First-principles data

compound; symmetry; case; method; result
tellurium trioxide (TeO₃); R3̄c, no. 167; under 6 GPa pressure; PET-OMAD-S (machine-learned potential); "lowest optical phonon frequency at Γ (imaginary shown as negative) 169.7 1/cm; average linear thermal expansion coefficient at 300 K 6.867 ppm/K; linear thermal expansion coefficient perpendicular to the c axis at 300 K 6.488 ppm/K; linear thermal expansion coefficient parallel to the c axis at 300 K 7.625 ppm/K; macroscopic Grüneisen parameter at 300 K 0.940; C_p at 300 K 73.16 J/(mol K)"
CdAu₂SiTe₄; I4̄2m, no. 121; -; r2SCAN; "lowest optical phonon frequency at Γ (imaginary shown as negative) 11.76 1/cm; average linear thermal expansion coefficient at 300 K 7.152 ppm/K; macroscopic Grüneisen parameter at 300 K 0.872; C_p at 300 K 192.96 J/(mol K); entropy at 298.15 K 385.52 J/(mol K)"
MoSi; P4/nmm, no. 129; -; r2SCAN; "lowest optical phonon frequency at Γ (imaginary shown as negative) 224.4 1/cm; average linear thermal expansion coefficient at 300 K 6.168 ppm/K; linear thermal expansion coefficient perpendicular to the c axis at 300 K 6.319 ppm/K; linear thermal expansion coefficient parallel to the c axis at 300 K 5.867 ppm/K; macroscopic Grüneisen parameter at 300 K 1.646; C_p at 300 K 44.20 J/(mol K)"
AlB₅N₆; R3, no. 146; -; r2SCAN; "lowest optical phonon frequency at Γ (imaginary shown as negative) 367.4 1/cm; average linear thermal expansion coefficient at 300 K 2.177 ppm/K; macroscopic Grüneisen parameter at 300 K 0.899; C_p at 300 K 118.26 J/(mol K); entropy at 298.15 K 55.12 J/(mol K)"
PbMo₃; Pm3̄n, no. 223; -; PET-OMAD-S (machine-learned potential); "lowest optical phonon frequency at Γ (imaginary shown as negative) 80.48 1/cm; average linear thermal expansion coefficient at 300 K 7.543 ppm/K; macroscopic Grüneisen parameter at 300 K 2.113; C_p at 300 K 95.52 J/(mol K); entropy at 298.15 K 130.32 J/(mol K)"
L21 GaNi₂V; -; -; PBEsol; "lowest optical phonon frequency at Γ (imaginary shown as negative) 137.3 1/cm; average linear thermal expansion coefficient at 300 K 14.85 ppm/K; macroscopic Grüneisen parameter at 300 K 2.686; C_p at 300 K 99.96 J/(mol K); entropy at 298.15 K 141.32 J/(mol K)"
GeSi3; P2/m; -; PBEsol; "lowest optical phonon frequency at Γ (imaginary shown as negative) 81.03 1/cm; average linear thermal expansion coefficient at 300 K 3.559 ppm/K; macroscopic Grüneisen parameter at 300 K 0.560; C_p at 300 K 83.32 J/(mol K); entropy at 298.15 K 89.12 J/(mol K)"
GaMgPt₂; P4/mmm, no. 123; -; PBEsol; "lowest optical phonon frequency at Γ (imaginary shown as negative) 65.29 1/cm; average linear thermal expansion coefficient at 300 K 12.22 ppm/K; macroscopic Grüneisen parameter at 300 K 2.234; C_p at 300 K 97.36 J/(mol K); entropy at 298.15 K 144.88 J/(mol K)"
CaNiC2; Amm2; -; PET-OMAD-S (machine-learned potential); "lowest optical phonon frequency at Γ (imaginary shown as negative) 193.5 1/cm; average linear thermal expansion coefficient at 300 K 9.051 ppm/K; macroscopic Grüneisen parameter at 300 K 1.199; C_p at 300 K 74.60 J/(mol K); entropy at 298.15 K 72.84 J/(mol K)"
antiperovskite La3InO; Pm-3m; -; PET-OMAD-S (machine-learned potential); "lowest optical phonon frequency at Γ (imaginary shown as negative) 62.43 1/cm; average linear thermal expansion coefficient at 300 K 11.94 ppm/K; macroscopic Grüneisen parameter at 300 K 1.486; C_p at 300 K 121.60 J/(mol K); entropy at 298.15 K 230.35 J/(mol K)"
InIr₂Mg; Fm3̄m, no. 225; -; r2SCAN; "lowest optical phonon frequency at Γ (imaginary shown as negative) 132.1 1/cm; average linear thermal expansion coefficient at 300 K 8.852 ppm/K; macroscopic Grüneisen parameter at 300 K 1.986; C_p at 300 K 95.44 J/(mol K); entropy at 298.15 K 135.04 J/(mol K)"
IrCu2Al4; Cmmm; -; PBEsol; "lowest optical phonon frequency at Γ (imaginary shown as negative) 101.3 1/cm; average linear thermal expansion coefficient at 300 K 10.49 ppm/K; macroscopic Grüneisen parameter at 300 K 1.751; C_p at 300 K 160.79 J/(mol K); entropy at 298.15 K 191.10 J/(mol K)"